DFT results

With GW (G0W0@r2SCAN), we obtain for La₂Ti₂O₇ (lanthanum dititanate) in Cmc2₁, No. 36 a calculated least direct gap of 4.94 eV, a quasiparticle weight at valence top of 0.75, a quasiparticle weight at conduction bottom of 0.76, a calculated band gap with spin-orbit coupling of 4.79 eV and a calculated least direct gap with spin-orbit coupling of 4.92 eV. Measurements on La2Ti2O7 (monoclinic perovskite, P21) find a band gap of 3.8 eV.